1. AgNiY$_{2}$ in Amm2: PBEsol frequency of the lowest Γ-point optical mode (negative values denote imaginary frequencies) 99.92 cm⁻¹
2. K$_{2}$CaCr$_{2}$O$_{8}$·2H$_{2}$O in P-1: r²SCAN number of electrons in occupied 3p states per K atom 6.0, occupied K 3p band center relative to the valence band maximum -10.63 eV, number of electrons in occupied 3d states per Cr atom 3.9, occupied Cr 3d band center relative to the valence band maximum -3.21 eV, number of electrons in occupied 2p states per O atom 4.8, occupied O 2p band center relative to the valence band maximum -1.87 eV